Calculated properties

optB88-vdW run on tetragonal AsAu4CuGa (space group P4/mmm) finished: density of states within about 0.2 eV of the Fermi level = 0.344 states/eV per atom
LDA run on orthorhombic Cd3SeSnTe3 (space group Amm2), +3% shear, axes [100] and [010] finished: density of states within about 0.2 eV of the Fermi level = 0.148 states/eV per atom
rMS-RPBEl run on RhAuCuZn (space group F-43m), (110) surface, 10.6 Å film finished: density of states within about 0.2 eV of the Fermi level = 0.379 states/eV per atom
PBEsol run on rhombohedral AlAs4B3 (space group R3m) finished: density of states within about 0.2 eV of the Fermi level = 0.087 states/eV per atom
LAK run on rhombohedral ordered CdSe0.5Te0.5 (space group R-3m) finished: density of states within about 0.2 eV of the Fermi level = 0.204 states/eV per atom, mean Fermi velocity = 3.934 10⁵ m/s
LDA run on orthorhombic Rh2W (space group Immm) finished: density of states within about 0.2 eV of the Fermi level = 0.989 states/eV per atom, mean Fermi velocity = 3.954 10⁵ m/s
TM run on tetragonal AuIn4Ni (space group P4/mmm) finished: density of states within about 0.2 eV of the Fermi level = 0.352 states/eV per atom
PBEsol run on cubic Co2GaGe (space group Fm-3m), uniaxial [111] strain of +0.75% finished: density of states within about 0.2 eV of the Fermi level = 0.415 states/eV per atom, mean Fermi velocity = 4.549 10⁵ m/s, spin polarisation near the Fermi level = 26.49 %, largest spin moment on one atom = 0.616 μB, magnetocrystalline anisotropy (positive for an easy axis) = -0.002 meV/atom, magnetocrystalline anisotropy per volume (positive for an easy axis) = -0.032 MJ/m³
HSE06 run on (110) monoclinic C6Ta5W surface (space group C2/m), film 8.9 angstroms in thickness finished: density of states within about 0.2 eV of the Fermi level = 0.291 states/eV per atom
PBEsol+SOC run on rhombohedral ordered Hf1.5Ti1.5Ir (space group R32) finished: density of states within about 0.2 eV of the Fermi level = 1.201 states/eV per atom
MS-B86bl run on orthorhombic NiSi (space group Pmmn), +2.25% shear, axes [001] and [010] finished: density of states within about 0.2 eV of the Fermi level = 0.267 states/eV per atom, mean Fermi velocity = 5.905 10⁵ m/s, energy relative to the unstrained cell = 2.339 meV/atom, shear stress = 2.954 GPa
HISS run on orthorhombic Cu2La2Sn (space group Cmmm) finished: density of states within about 0.2 eV of the Fermi level = 0.629 states/eV per atom
WC run on trigonal HfOZr (space group P3m1), +1.2% shear, axes [0001] and [1-100] finished: density of states within about 0.2 eV of the Fermi level = 0.281 states/eV per atom, mean Fermi velocity = 5.469 10⁵ m/s
PBEsol run on (100) tetragonal Ge2RhYZn surface (space group I-4m2), film 4.0 angstroms in thickness finished: density of states within about 0.2 eV of the Fermi level = 0.518 states/eV per atom
HSE06 run on NiTi martensite finished: density of states within about 0.2 eV of the Fermi level = 0.261 states/eV per atom, mean Fermi velocity = 4.133 10⁵ m/s
LDA run on rhombohedral Au2BaMg (space group R-3m) finished: density of states within about 0.2 eV of the Fermi level = 0.476 states/eV per atom, mean Fermi velocity = 6.263 10⁵ m/s